α-hexaboron monoxide, hole transport by r²SCAN + spin-orbit coupling -> Seebeck coefficient α for a doping density of 1e+18/cm³ at 900 K 710 μV K⁻¹, Seebeck coefficient α for a doping density of 1e+19/cm³ at 900 K 512 μV K⁻¹, Seebeck coefficient α for a doping density of 1e+20/cm³ at 900 K 319 μV K⁻¹, Seebeck coefficient α for a doping density of 1e+21/cm³ at 900 K 162 μV K⁻¹
Bi$_{2}$Ca$_{4}$O [I4/mmm, tetragonal] by r²SCAN+rVV10 -> high-frequency edge of the phonon DOS 410 cm^-1, highest longitudinal-optic mode frequency at the Brillouin zone centre 374 cm^-1, average phonon frequency 161 cm^-1, Debye characteristic temperature from the first moment of the phonon spectrum 309 K, widest phononic band gap 0 cm^-1, phonon zero-point energy E$_{ZP}$ 30.0 meV per atom
AgAuPdCa [I-4m2, tetragonal] by HSE06 hybrid DFT -> density of states N(E) averaged over approximately E$_{F}$ ± 0.4 eV 0.230 states/eV per atom
Ga$_{4}$Cu$_{3}$Mg$_{2}$ [Fmmm, orthorhombic] by r2SCAN meta-GGA -> reflectivity (450 nm) 75 %, reflectivity (550 nm) 74 %, reflectivity (633 nm) 75 %, reflectivity (650 nm) 75 %
Be2GeS4 [I-4] by r²SCAN+rVV10 -> V/N 17 Å3/atom
FeMn$_{5}$MgO$_{12}$ [P1, triclinic] by r²SCAN+U+rVV10 -> Mn–O nearest-neighbor distance 1.85 angstrom, Fe–O nearest-neighbor distance 1.97 angstrom, Mg–O nearest-neighbor distance 2.07 angstrom
CdCsP$_{3}$O$_{9}$ [Pnma, orthorhombic], Cd antisite on the Cs site by r²SCAN with HSE06 band edges -> ZPL for capture of a valence-band hole (initial charge state 0) 3.76 eV, reorganization energy for hole capture by the q = 0 defect 1.89 eV, average phonon energy for hole capture in charge state 0 40 meV, lower bound on the Huang–Rhys factor S for hole capture in charge state 0 46.9, classical barrier height E$_{b}$ for nonradiative h⁺ capture at q = 0 0.46 eV, luminescence band maximum for radiative capture of a hole by the defect with charge 0 1.87 eV
Mo$_{2}$LaO$_{7}$F [P2/c, monoclinic] by HSE06 hybrid DFT -> computed direct gap E$_{g}$^dir 4.62 eV, computed band gap in the presence of spin-orbit coupling 4.62 eV
CuSr$_{2}$AsN [P2$_{1}$/m, monoclinic] by r2SCAN meta-GGA -> stiffness matrix element C$_{44}$ 40.7 GPa, stiffness matrix element C$_{55}$ 28.9 GPa, stiffness matrix element C$_{66}$ 31.5 GPa, stiffness matrix element C$_{15}$ 4.1 GPa, stiffness matrix element C$_{25}$ 2.0 GPa, stiffness matrix element C$_{35}$ -1.2 GPa
ZnAu$_{6}$Ag$_{5}$ [Cmmm, orthorhombic] by r2SCAN meta-GGA -> g(E$_{F}$) 0.28 per eV per atom
GaTi$_{6}$C [R-3, rhombohedral] by r2SCAN meta-GGA -> Ti–C nearest-neighbor distance 2.08 angstrom, Ti–Ga nearest-neighbor distance 2.85 angstrom
CuPdCa$_{2}$P$_{2}$ [P-6m2, hexagonal] by SCAN -> density of states N(E) averaged over approximately E$_{F}$ ± 0.2 eV 0.201 states/eV per atom
CuZrF6 [P-3] by mBEEF (remark: doubtful: it includes the strain energy of another functional's geometry) -> ΔH$_{f}$ -3.1 eV/atom
FeGa2S4 [P-3m1] by r²SCAN+rVV10 -> bulk modulus K 43 GPa
ZnNi$_{3}$Ca$_{2}$ [P6$_{3}$/mmc, hexagonal] by r2SCAN meta-GGA -> Ni–Zn nearest-neighbor distance 2.54 angstrom, Ca–Ni nearest-neighbor distance 2.99 angstrom
M'-gadolinium orthotantalate by HSE06 hybrid DFT (remark: without LO-TO splitting) -> highest phonon wavenumber at q = 0 (without LO–TO splitting) 820 cm^-1
NbRh2Cu [Fm-3m] by r²SCAN+D3(BJ) -> density of states N(E) averaged over approximately E$_{F}$ ± 0.2 eV 0.254 states/eV per atom, ⟨v$_{F}$⟩ 4.827 10⁵ m/s
AlTiPt$_{2}$ [Pmmm, orthorhombic] by r2SCAN meta-GGA -> N(E$_{F}$) including spin-orbit coupling 0.39 per eV per atom, E$_{coh}$ (SOC) 5.65 eV/atom
Ti$_{4}$Gd$_{2}$O$_{11}$ [C2/c, monoclinic], at 300 K by r2SCAN meta-GGA -> lattice contribution to the thermal conductivity 3.1 W/m-K, lattice thermal conductivity κ$_{l}$ in the absence of isotopic disorder 3.1 W/m-K, lattice thermal conductivity at a crystallite size of 100 nm 2.3 W/m-K, thermal diffusivity due to phonons 1.2 mm²/s, constant-volume heat capacity 2.63 MJ/(m³ K), C$_{v}$-weighted anharmonic phonon linewidth as % of frequency 3.0
B-tantalum(V) oxide, La substitutional on Ta by DD-RSH-CAM -> (0/2-) charge transition level above the VBM 2.33 eV, (0/2-) charge transition level below the CBM 3.37 eV
Pb$_{2}$K$_{6}$O$_{5}$ [P-1, triclinic] by HSE06 hybrid DFT -> computed band gap 3.1 eV
tetragonal Rb2KNi2F7 [I4/mmm, No. 139] by r²SCAN+U -> magnetic moment 0.0 Bohr magnetons per atom
Cd$_{5}$P$_{2}$I$_{4}$ [P31m, trigonal] by r²SCAN+rVV10 -> ΔH$_{f}$ -0.4 eV/atom
Cr3Si-type SnMo$_{3}$ by PET-OMat-S (machine-learned potential) -> V/N 17 Å3/atom
AuFe$_{3}$Sc$_{2}$ [R-3m, rhombohedral] by r2SCAN meta-GGA -> average vacancy-set energy 1.87 eV
CoSc$_{2}$ [I4/mmm, tetragonal] by r2SCAN meta-GGA -> stiffness matrix element C$_{11}$ 163 GPa, stiffness matrix element C$_{12}$ 31.1 GPa, stiffness matrix element C$_{13}$ 45.3 GPa, stiffness matrix element C$_{33}$ 117 GPa, stiffness matrix element C$_{44}$ 48.2 GPa, stiffness matrix element C$_{66}$ 43.2 GPa
Co$_{2}$AgCs$_{3}$Cl$_{8}$ [P-3m1, trigonal] by HSE06 hybrid DFT -> magnitude of the largest Co magnetic moment within atomic spheres 2.57 Bohr magnetons
V$_{2}$Al$_{2}$O$_{7}$ [C2/c, monoclinic], at 300 K by r²SCAN+U -> lattice contribution to the thermal conductivity 4.7 W/m-K, lattice thermal conductivity κ$_{l}$ in the absence of isotopic disorder 4.7 W/m-K, lattice thermal conductivity at a crystallite size of 100 nm 3.8 W/m-K, thermal diffusivity due to phonons 1.9 mm²/s, constant-volume heat capacity 2.52 MJ/(m³ K), C$_{v}$-weighted anharmonic phonon linewidth as % of frequency 2.7
CaLaAgTe3 [P21/m], Zr on La's site by r²SCAN+rVV10 with HSE06 band edges -> ZPL for capture of a valence-band hole (initial charge state 0) 1.03 eV, reorganization energy for hole capture by the q = 0 defect 0.24 eV, average phonon energy for hole capture in charge state 0 15 meV, lower bound on the Huang–Rhys factor S for hole capture in charge state 0 15.5, classical barrier height E$_{b}$ for nonradiative h⁺ capture at q = 0 0.66 eV, luminescence band maximum for radiative capture of a hole by the defect with charge 0 0.79 eV
ζ-dimanganese nitride [Pbcn, orthorhombic] by r2SCAN meta-GGA -> mean Mn on-site force constant 147 N/m, mean N on-site force constant 169 N/m
Sn$_{3}$Rh$_{2}$NiSc$_{3}$ [P-62m, hexagonal] by r2SCAN meta-GGA -> ρλ along the worst axis 45.5 ×10⁻¹⁶ Ω m²
Ir$_{2}$UGe$_{2}$ [P4/nmm, tetragonal] by r2SCAN meta-GGA -> magnetic moment 0.0 Bohr magnetons per atom